First-principles data

* SrHgNiF6 [P-31c]: r2SCAN+U N_v at 300 K 3.4e+21 cm⁻³, E(VB) − E(VB−1) in the spin channel of the valence-band maximum 0.00 eV, energy distance to the opposite-spin VBM 0.10 eV
* ordered Sr3.5Ca0.5IrO6 [R32, #155]: r2SCAN meta-GGA N_v at 300 K 1.6e+20 cm⁻³, E(VB) − E(VB−1) in the spin channel of the valence-band maximum 0.03 eV, energy distance to the opposite-spin VBM 0.18 eV
* FeLa6S14Sn2 [P3, #143]: r2SCAN meta-GGA N_v at 300 K 2.2e+20 cm⁻³, E(VB) − E(VB−1) in the spin channel of the valence-band maximum 0.99 eV, energy distance to the opposite-spin VBM 0.71 eV
* Li2YbVF8 [I-4]: r2SCAN+U N_v at 300 K 7.9e+20 cm⁻³, E(VB) − E(VB−1) in the spin channel of the valence-band maximum 0.36 eV, energy distance to the opposite-spin VBM 1.84 eV